DFT results

r²SCAN+U predicts that Co2As2O7 (space group #162) has a formation energy of -1.40 eV per atom.

r²SCAN+U gives BiIn2CrO6 (space group #146) a magnetic moment per atom of 0.00 μB per atom.